First-principles data

LuRu (space group Pm-3m); PBEsol; direction-averaged CLTE at 300 K 9.106 ×10⁻⁶ K⁻¹; Grüneisen parameter at 300 K 1.661; Cp (300 K) 50.32 J/(mol K); standard entropy at 298.15 K 79.98 J/(mol K)
tetragonal CeCoGe3 (space group I4mm); r2SCAN; E_above_hull 0.0 meV/atom; cohesive energy (E_coh) 4.61 eV/atom; density of states at the Fermi energy 0.43 per eV per atom; band value of the electronic specific heat coefficient 5.10 mJ/(mol K²); density 7.66 g/cm3; vs observed: Sommerfeld coefficient 32 mJ/(mol K²) (BaNiSn3 type)
CuCoGeS4 (space group Imma); r2SCAN; heat capacity at 50 K and constant volume 23.1 J/(mol K); heat capacity at 100 K and constant volume 71.4 J/(mol K); heat capacity at 200 K and constant volume 130.9 J/(mol K); heat capacity at 298 K and constant volume 152.6 J/(mol K); heat capacity at 600 K and constant volume 168.7 J/(mol K); heat capacity at 1000 K and constant volume 172.2 J/(mol K)
tetragonal Sc3Pd2Cu (space group P4/mmm); PBEsol+DMFT; electronic specific heat coefficient 8.778 mJ/(mol K²)
Ta2WSe2S4 (space group P3m1); r2SCAN+rVV10; E_above_hull 21 meV/atom; cohesive energy (E_coh) 5.76 eV/atom; density of states at the Fermi energy 0.43 per eV per atom; band value of the electronic specific heat coefficient 9.09 mJ/(mol K²); density 7.47 g/cm3; formation enthalpy with spin-orbit coupling -0.993 eV/atom
monoclinic Y2Fe (space group C2/m); r2SCAN; E_above_hull 98 meV/atom; cohesive energy (E_coh) 4.21 eV/atom; density of states at the Fermi energy 0.73 per eV per atom; band value of the electronic specific heat coefficient 5.13 mJ/(mol K²); density 4.99 g/cm3
Ni9GaAs2 (space group P4/mmm); r2SCAN; E_above_hull 37 meV/atom; cohesive energy (E_coh) 4.40 eV/atom; density of states at the Fermi energy 0.46 per eV per atom; band value of the electronic specific heat coefficient 13.0 mJ/(mol K²); density 9.31 g/cm3
monoclinic TcPdO4 (space group P21/c), -1.5% biaxial strain parallel to (001); PBEsol+DMFT; electronic specific heat coefficient 13.248 mJ/(mol K²)
BaGa2Se4 (space group Cccm); r2SCAN+rVV10; phonon entropy Sph(50 K) 42.7 J/(mol K); phonon entropy Sph(100 K) 109.2 J/(mol K); phonon entropy Sph(200 K) 207.2 J/(mol K); phonon entropy Sph(298 K) 272.3 J/(mol K); phonon entropy Sph(600 K) 391.3 J/(mol K); phonon entropy Sph(1000 K) 479.5 J/(mol K)
monoclinic Ag3Zn8 (space group C2/m); r2SCAN; E_above_hull 36 meV/atom; cohesive energy (E_coh) 1.86 eV/atom; density of states at the Fermi energy 0.21 per eV per atom; band value of the electronic specific heat coefficient 5.4 mJ/(mol K²); density 8.62 g/cm3
V4SnC2Sb (space group P-6m2); r2SCAN; E_above_hull 90 meV/atom; cohesive energy (E_coh) 5.33 eV/atom; density of states at the Fermi energy 0.62 per eV per atom; band value of the electronic specific heat coefficient 11.76 mJ/(mol K²); density 7.15 g/cm3; formation enthalpy with spin-orbit coupling -0.366 eV/atom
VMo3N4 (space group P-6m2), +2.4% shear strain between [0001] and [1-100]; PBEsol+DMFT; electronic specific heat coefficient 8.416 mJ/(mol K²)